First-principles data

Formula & Space group & Functional & Result \\
\hline
inverse spinel cadmium stannate & P4₁22 & DFT-r2SCAN & cell volume 390.9 Å³; number of formula units Z 4; volume per atom 13.96 Å³ \\
Mg₃ZnSeS₂Te & Fmm2 & DFT-r2SCAN & cell volume V (64 atoms) 1599 Å³ \\
LuInGa₂ & P4/mmm & DFT-r2SCAN & conventional cell volume 79.96 Å³; number of atoms in the cell 4 \\
Zr6Si2O15 & Cm & DFT-r2SCAN & unit cell volume (Z = 2) 513.8 Å³ \\
Na₃Fe₆O₁₀ & Cm & r2SCAN+U & unit cell volume (Z = 4) 843.6 Å³; volume per atom 11.10 Å³ \\
AcCuTeO6 & P312 & AM05 & unit cell volume (Z = 1) 125.3 Å³ \\
La₂AuGaSe₅ & Cmc2₁ & r2SCAN+rVV10 & unit-cell volume 904.0 Å³; number of formula units Z 4 \\
zinc-blende titanium nitride & - & DFT-PBEsol & unit-cell volume 94.39 Å³; number of atoms in the cell 8 \\